According to DFT (r2SCAN), Sc2TiGa9 in P4/mmm has a volume of the unit cell of 196.8 Å³ and a number of formula units Z of 1.

At the PET-OMAD-S (machine-learned potential) level, lead(II) zirconate (PbZrO3) in R3c shows a volume of the unit cell (hexagonal axes, Z = 6) of 425.6 Å³ and a volume per atom of 14.19 Å³.

According to DFT-PBEsol, SrNi2Ga3 in P6/mmm has a volume of the unit cell (6 atoms) of 98.66 Å³.

According to DFT (r2SCAN), Ra3Ir2O9 in R-3c has a volume of the unit cell (hexagonal axes, 84 atoms) of 1304 Å³.

According to hybrid DFT (HSE06), ordered LaPd3Sn0.5Ge0.5 in C2/m has a volume of the unit cell of 417.1 Å³ and a number of atoms in the cell of 20.

According to r2SCAN+D4, Li2CeN2 in P-3m1 has a volume of the unit cell of 59.43 Å³ and a number of atoms in the cell of 5.

According to PBE+U, Na4AgCoO4 in Pmn21 has a volume of the unit cell (20 atoms) of 298.8 Å³ and a volume per atom of 14.94 Å³.

At the hybrid DFT (HSE06) level, Pd8Ag in I4/mmm shows a volume of the unit cell (18 atoms) of 273.4 Å³.

At the optB88-vdW level, Y2CoPdC in P4/mmm shows a volume of the unit cell of 88.35 Å³ and a number of formula units Z of 1.

At the SevenNet-0+D3(BJ) (machine-learned potential) level, CaHfO2F2 in R3m shows a volume of the unit cell (hexagonal axes, Z = 3) of 220.2 Å³.

According to rev-vdW-DF2, ordered WS0.25Se1.75 in Cm has a volume of the unit cell of 488.2 Å³, a number of atoms in the cell of 24 and a volume per atom of 20.34 Å³.

According to optB88-vdW, 1T-iridium ditelluride has a volume of the unit cell (3 atoms) of 79.04 Å³ and a volume per atom of 26.35 Å³.

At the r2SCAN+D3(BJ)-ATM level, ordered Li3AcAs0.5P1.5 in Cm shows a volume of the unit cell of 458.7 Å³ and a number of atoms in the cell of 24.

At the DFT (r2SCAN) level, Cd6Si6O17(OH)2 in P-1 shows a volume of the unit cell (Z = 1) of 427.3 Å³ and a volume per atom of 12.95 Å³.

According to hybrid DFT (HSE06), Rb2AgYF6 in Fm-3m has a volume of the unit cell of 774.9 Å³, a number of atoms in the cell of 40 and a volume per atom of 19.37 Å³.

According to rigid-ion Morse (force field), pyrite-type titanium(IV) oxide in Pa-3 has a volume of the unit cell of 119.1 Å³, a number of formula units Z of 4 and a volume per atom of 9.926 Å³.

At the DFT (LDA) level, Ba4Ni in Pm-3m shows a volume of the unit cell of 202.8 Å³ and a number of atoms in the cell of 5.

According to DFT-PBE, D0a MoNi3 has a volume of the unit cell of 95.20 Å³ and a number of atoms in the cell of 8.

According to r2SCAN+rVV10, LiSnAs in R-3m has a volume of the unit cell (hexagonal axes) of 394.9 Å³, a number of atoms in the cell of 18 and a volume per atom of 21.94 Å³.

At the GFN1-xTB (tight binding) level, ordered In0.5Ga0.25Al0.25As in R3m shows a volume of the unit cell (hexagonal axes) of 589.4 Å³ and a number of atoms in the cell of 24.

At the r2SCAN+rVV10 level, Ga3Ru(NO2)4(NO3)16 in C2 shows a volume of the unit cell of 1936 Å³ and a number of formula units Z of 2.

At the DFT (r2SCAN) level, RhBiSb in P21/c shows a volume of the unit cell of 282.1 Å³ and a number of atoms in the cell of 12.

At the rev-vdW-DF2 level, SnIn2Te4 in R-3m shows a volume of the unit cell (hexagonal axes, 21 atoms) of 664.6 Å³.

According to DFT (r2SCAN), BaGeO2(SO4) in P21/m has a volume of the unit cell of 247.5 Å³, a number of atoms in the cell of 18 and a volume per atom of 13.75 Å³.

According to DFT (r2SCAN), Ag2Te3O8 in P21/c has a volume of the unit cell of 782.6 Å³ and a number of atoms in the cell of 52.

At the MACE-MPA-0 (machine-learned potential) level, ordered Ge0.5Si0.5O2 in P321 shows a volume of the unit cell of 208.3 Å³, a number of atoms in the cell of 12 and a volume per atom of 17.36 Å³.

At the r2SCAN+U level, ferric orthophosphate (FePO4) in P-1 shows a volume of the unit cell of 149.9 Å³ and a number of formula units Z of 2.

At the PET-OMAD-S (machine-learned potential) level, KAu4In6 in P-6m2 shows a volume of the unit cell (Z = 1) of 250.3 Å³ and a volume per atom of 22.76 Å³.

According to DFT (r2SCAN), In3GaS4Te2 in Cm has a volume of the unit cell of 593.3 Å³, a number of formula units Z of 2 and a volume per atom of 29.67 Å³.

According to DFT (LDA), In4PAsSb2 in P3m1 has a volume of the unit cell of 240.7 Å³, a number of formula units Z of 1 and a volume per atom of 30.08 Å³.

At the DFT-PBEsol level, Ca3MnO4 in P4/mmm (remark: not the ground state) shows a volume of the unit cell (Z = 1) of 102.7 Å³.

According to DFT-PBEsol, TaTiW4 in C2/m has a volume of the unit cell of 191.2 Å³ and a number of formula units Z of 2.